rhombohedral ordered MgSe0.5Te0.5 in R-3m, +1% axial strain in the [1-100] direction by PBEsol => lowest optical-branch frequency at the BZ center (negative for an imaginary mode) 74.84 cm-1, mean κ_lat (T = 300 K) 2.465 W m-1 K-1, κ_lat ⊥ c at 300 K 2.327 W m-1 K-1, lattice thermal conductivity κL along c at 300 K 2.740 W m-1 K-1, mean κ_lat of the monoisotopic crystal at T = 300 K 2.496 W m-1 K-1
AlB2-type YSi2(10-10) on orthorhombic LaRh(010) by r²SCAN+rVV10 => work per unit area to separate the interface into two free surfaces 2.20 J/m², shortest film–substrate distance 2.42 angstrom, work function difference (YSi2 minus LaRh) 1.66 eV
tetragonal CuZrSiP in P4/nmm by r2SCAN => F_vib(50 K) 43 meV/atom, F_vib(100 K) 41 meV/atom, F_vib(200 K) 29 meV/atom, F_vib(298 K) 7 meV/atom, F_vib(600 K) -101 meV/atom, F_vib(1000 K) -303 meV/atom
α-germanium selenide, (001) surface by r²SCAN+D4 => surface formation energy 0.3 J/m²